| formula | symmetry | system | theory | remark | result |
|---|---|---|---|---|---|
| LiI(111)/Li2Se(111) interface | - | - | r²SCAN+rVV10 | - | ideal work of separation (W_sep) 0.597 J/m^2; closest atomic contact across the interface 2.49 Å; potential step due to the interface dipole -0.138 eV |
| BaCeCo2O6 | P4/mmm | - | MS-PBEl | doubtful | maximum local spin moment 0.000 Bohr magnetons |
| hexagonal CeIr5 | P6/mmm, no. 191 | - | r2SCAN | - | plasma frequency ω_p 4.56 eV; RMS Fermi velocity 3.56 ×10⁵ m/s; bulk resistivity × electron mean free path 9.41 ×10⁻¹⁶ Ω m²; ħω_p,min 4.05 eV; ω_p,max 5.44 eV; figure of merit ρλ along the optimal transport axis 7.01 ×10⁻¹⁶ Ω m² |
| cubic HfPdCuAl | F-43m, no. 216 | - | r2SCAN | - | N_5d(E_F) of Hf in states/(eV·Hf atom) 0.71; N_4d(E_F) of Pd in states/(eV·Pd atom) 0.18; N_3d(E_F) of Cu in states/(eV·Cu atom) 0.14; N_3p(E_F) of Al in states/(eV·Al atom) 0.27 |
| orthorhombic Y6Ru5Cu | Cmmm, no. 65 | - | r2SCAN | - | Fermi-level density of states 0.51 per eV per atom |
| kesterite Cu2ZnSnSe4 | - | Zn antisite on the Sn site, under the most favorable growth conditions for the defect | r²SCAN with HSE06 band edges | further charges may be stable | formation energy (E_F = E_g/2) 1.27 eV |
| hexagonal YHBrI | P6_3mc, no. 186 | +2% uniaxial deformation along [0001], cell otherwise fixed | PET-OMAD-S+D3(BJ) (machine-learned potential) | - | lowest optical-branch frequency at the BZ center (negative for an imaginary mode) 20.41 1/cm |
| LN-type ZnSnO3 | - | Sn vacancy | r²SCAN with HSE06 band edges | - | unpaired electron number in the q = +2 state 0.00; unpaired electron number in the q = +1 state 1; unpaired electron number in the q = 0 state 2; unpaired electron number in the q = -3 state 1; unpaired electron number in the q = -4 state 0.00 |
| TiV2O7 | Pa-3 | neutral V vacancy, V-rich | r2SCAN | - | unrelaxed defect formation energy 17.33 eV; ΔM_net 1 Bohr magnetons |
| orthorhombic BaAu2SnS4 | C222_1, no. 20 | - | HSE06 | - | calculated band gap 1.48 eV |
| orthorhombic Ag2SnTeS2 | Cmc2_1, no. 36 | - | r²SCAN + spin-orbit coupling | - | r2SCAN band gap with spin-orbit coupling 0.52 eV |
| tetragonal CuFeSe2 | P-42m, no. 111 | - | PBE+U | - | magnetization M 0.01 μ_B/atom |
| tetragonal SrCuBS4 | I4/mcm, no. 140 | element: Cu | harmonic phonons in HSE06 (as a correction to r²SCAN's) | - | per-axis RMS thermal displacement of Cu atoms at 0 K from HSE06 0.0451 Å; per-axis RMS thermal displacement of Cu atoms at 298 K from HSE06 0.106 Å |
| tetragonal MgLa3Y2 | P4/mmm, no. 123 | - | r2SCAN | doubtful: it relaxed to a cell whose proportions differ from the given one's by over 8% | resistivity–mean free path product in the basal plane 12.77 10⁻¹⁶ Ω m²; ρλ along the c-axis 28.14 10⁻¹⁶ Ω m²; polycrystalline Poisson's ratio ν (Hill average) 0.304; longitudinal sound speed in the polycrystalline material 3.204 km/s; polycrystalline shear wave velocity 1.698 km/s; Debye characteristic temperature from elastic data 173.9 K |
| YBiO2Se | P21/m | - | r2SCAN | - | principal component of the electric field gradient at the selenium site 3.43 ×10²¹ V/m²; Se quadrupolar asymmetry parameter η_Q 0.82 |
| tetragonal Ba2CuWO6 | I4/mmm, no. 139 | - | r²SCAN and HSE06 | - | static k value 22.9 |